Calculated properties

compound & symmetry & case & method & remark & result \\
\hline
monoclinic C$_{31}$H$_{19}$N$_3$ & Cc, No. 9 & at 4.5 gigapascals & r²SCAN+D3(BJ) & doubtful: the cell isn't fully relaxed & average electron effective mass 3.68 m0 \\
monoclinic Ni$_8$Co$_3$ & C2/m, No. 12 & - & r²SCAN with spin–orbit coupling & - & spin part of the magnetisation 1.14 T \\
Ba2Zn2ClF7 & P21/m & - & r²SCAN & - & maximum polar LO phonon wavenumber 503 1/cm \\
trigonal RuNbC & P3m1, No. 156 & - & r²SCAN & - & in-plane ρ$_0$ × λ (⊥ c) 9.803 10⁻¹⁶ Ω m²; (ρλ)_c 6.270 10⁻¹⁶ Ω m² \\
Ti6IrAs2 & P-62m & - & r²SCAN & - & As 4p orbital occupancy per atom 3.9; As 4p-band center vs. E$_F$ (occupied states) -4.14 eV \\
(001)-oriented orthorhombic Ga$_3$PdEu surface & Cmcm, No. 63 & EuPdGa-terminated, with 2 Ga beneath & r²SCAN & - & work function φ 3.37 eV \\
orthorhombic MoMgKF$_6$ & Imma, No. 74 & - & r²SCAN+U & - & formation energy relative to the convex hull 31 meV per atom; density 3.11 g/cm^3 \\
orthorhombic SnMgBa$_2$S$_5$ & Cmc2$_1$, No. 36 & - & r²SCAN+rVV10 & - & hole effective mass along the a axis 1.7 m0; m*$_h$,∥c 2.6 m0; hole effective mass along [010] 13 m0 \\